First-principles data

With PET-OMAD-S (machine-learned potential), we obtain for InBGaAl2N5 in R3m a conventional cell volume (hexagonal axes) of 320.8 Å³, a number of atoms in the cell of 30 and a volume per atom of 10.69 Å³.